Calculated properties

IrCoTi2Sb2 in P-4m2, tetragonal
functional: DFT (PBEsol)
volume of the unit cell (Z = 1): 106.5 Å³

InCuSr in Pnma, orthorhombic
functional: r2SCAN meta-GGA
unit-cell volume (Z = 4): 295.0 Å³
volume per atom: 24.58 Å³

MnPbCl6 in Pmma, orthorhombic
functional: rVV10
conventional cell volume (16 atoms): 426.9 Å³

SrCaRh4Sn4 in Cmmm
functional: r2SCAN meta-GGA
volume of the unit cell (20 atoms): 443.4 Å³